First-principles data

We ran r²SCAN on Sc2InS (R-3m) and found that its absorptive part of the interband relative permittivity at 0.5 eV is 33, its absorptive part of the interband relative permittivity at 0.75 eV is 27, its absorptive part of the interband relative permittivity at 1 eV is 25, its absorptive part of the interband relative permittivity at 1.25 eV is 22, its absorptive part of the interband relative permittivity at 1.5 eV is 20 and its absorptive part of the interband relative permittivity at 2 eV is 20.
We ran r²SCAN on La₅Au₂In (I4/mcm) and found that its DOS at the Fermi level is 0.96 per eV per atom.
When interstitial germanium (Geᵢ) in olivine-type Mg₂GeS₄ is calculated with HSE06 (remark: further charges may be stable), the E(4+/2+) - E_VBM is 0.55 eV, the E_CBM - E(4+/2+) is 2.95 eV, the E(2+/0) - E_VBM is 2.14 eV and the E_CBM - E(2+/0) is 1.35 eV.
We ran r²SCAN on BaSrCd₂F₈ (I4̄) and found that its electric field gradient (EFG) Vzz at barium nuclei is 2.09 ×10²¹ V/m², its quadrupole asymmetry parameter for barium is 0.00, its Ba NQCC (absolute value) is 11.9 MHz, its highest pure quadrupole resonance frequency of barium is 5.97 MHz, its electric field gradient (EFG) Vzz at strontium nuclei is 1.66 ×10²¹ V/m² and its quadrupole asymmetry parameter for strontium is 0.00.
When AgInZrF₈ (P1̄) is calculated with HSE06, the calculated VBM–CBM gap is 4.42 eV.
We ran HSE06 on a statistically disordered mixed crystal of InP₀.₈₈₉Sb₀.₁₁₁ (F4̄3m) and found that its bandgap calculated with spin–orbit coupling (SOC) is 1.08 eV, its calculated bowing constant of the band gap is 1.50 eV and its bowing parameter b (with SOC) is 1.72 eV.
We ran r2SCAN+U on TlMnVF₆ (C2) and found that its 6s orbital population per Tl atom (occupied states) is 1.9, its centre of gravity of the occupied Tl 6s states with respect to the top of the valence band is -3.18 eV, its 6p orbital population per Tl atom (occupied states) is 0.3, its centre of gravity of the occupied Tl 6p states with respect to the top of the valence band is -5.03 eV, its 3d orbital population per Mn atom (occupied states) is 5.1 and its centre of gravity of the occupied Mn 3d states with respect to the top of the valence band is -2.34 eV.
We ran r²SCAN on Pt₁₂AgIn₃ (P4/mmm) and found that its reflectivity at 450 nm is 59 %, its reflectivity at 550 nm is 66 %, its reflectivity at 633 nm is 66 % and its reflectivity at 650 nm is 65 %.
When Ti2NbCu6Al3 (P4/mmm) (-0.5% biaxial strain in the (001) plane) is calculated with r²SCAN, the D(E) averaged from about 0.4 eV below to about 0.4 eV above EF is 0.471 states/eV per atom, the spin polarization ratio near the Fermi energy is 10.56 % and the largest on-site spin moment is 0.761 μ_B.
When BeWO₄ (F4̄3m) is calculated with HSE06, the heat of formation is -2.38 eV/atom.
We ran PBEsol on Ti4ZrN4 (I4/m) (-4.5% biaxial strain in the (001) plane, other dimensions held) and found that its lowest optical phonon frequency at Γ (imaginary shown as negative) is 210.4 cm⁻¹.
When TiCl₄ (P2₁/c) is calculated with LDA, the a-axis length is 9.236 Å, the b lattice parameter is 6.199 Å, the length of lattice vector c is 9.250 Å and the unit cell parameter beta is 102.45 °.
When SrRhSi (P4/nmm) is calculated with r2SCAN+rVV10, the electric field gradient (EFG) Vzz at silicon nuclei is 0.62 ×10²¹ V/m² and the quadrupole asymmetry parameter for silicon is 0.00.
When TaW₄ (R3̄m) (-1% (112̄0) biaxial strain) is calculated with EAM (force field), the lowest optical phonon frequency at Γ (imaginary shown as negative) is 141.2 cm⁻¹.
We ran r2SCAN+rVV10 on monolayer PtSe2 on IrO2(110) and found that its unrelaxed W_sep is 1.078 J m-2, its interface distance d is 1.611 Å, its work function Φ of the contact is 6.049 eV and its change in vacuum level upon adsorption of the 2D material is -1.187 eV.
We ran r²SCAN on Pd8PtIn2 (C2/m) and found that its volume per atom is 15.8 Å3/atom.
We ran r2SCAN+rVV10 on KCeCuTe4 (P4/nmm) and found that its log-log slope of magnetic moment versus volume is 0.19 and its bulk modulus is 33.4 GPa.
When iodine incorporated on the selenium sublattice (ISe) in Ge₄Se₉ (Pca2₁) (at (0.15, 0.3, 0.09), Wyckoff 4a) is calculated with r2SCAN+rVV10 with HSE06 band edges, the number of unpaired electrons (q = +1) is 0.00, the number of unpaired electrons (q = 0) is 1 and the number of unpaired electrons (q = -1) is 0.00.
We ran r2SCAN with HSE06 band edges on carbon incorporated on the nitrogen sublattice (CN) in SrMg₃TiN₄ (I4₁/a) (16f site at (0.08, 0.08, 0.69)) and found that its emission FWHM at 300 K for electron capture in charge state 0 is 0.50 eV.
We ran r²SCAN on Ga₅P₂AsSb₂ (I4̄m2) (under biaxial strain of -3% in the (001) plane, other dimensions fixed) and found that its mean distance to the closest neighbouring atom is 2.424 Å, its shortest center-to-vertex distance in the Sb coordination polyhedron is 2.545 Å and its maximum distance from Sb to its first-shell neighbors is 2.554 Å.
We ran r2SCAN with HSE06 band edges on a Sm-on-Ag substitution in 3R-silver aluminate (remark: further charges may be stable) and found that its ZPL for capture of a valence-band hole (initial charge state +1) is 2.08 eV, its reorganization energy for hole capture by the q = +1 defect is 0.22 eV, its luminescence band maximum for radiative capture of a hole by the defect with charge +1 is 1.86 eV and its emission FWHM at 300 K for hole capture in charge state +1 is 0.25 eV.
We ran r²SCAN on La₃Pd₂CuIn₃ (P6̄2m) and found that its 11 component of the elastic stiffness tensor in Voigt notation is 103 GPa, its 12 component of the elastic stiffness tensor in Voigt notation is 40.9 GPa, its 13 component of the elastic stiffness tensor in Voigt notation is 77.3 GPa, its 33 component of the elastic stiffness tensor in Voigt notation is 95.8 GPa and its 44 component of the elastic stiffness tensor in Voigt notation is 42.7 GPa.
We ran PBEsol on Mg₂Ir₃Zn₆ (C2/m) and found that its calculated VBM–CBM gap is 0.00 eV.
We ran r2SCAN+rVV10 with HSE06 band edges on the Cu(111)/La₂SiO₅(1̄01) interface and found that its n-type barrier height is 2.88 eV.